Simulation summary

- BiBrCl₂ (No. 8): r2SCAN+rVV10 hole mass 14° off [101̄] 1.3 m_0, hole mass 10° off [101] 2.0 m_0, hole effective mass along b 3.2 m_0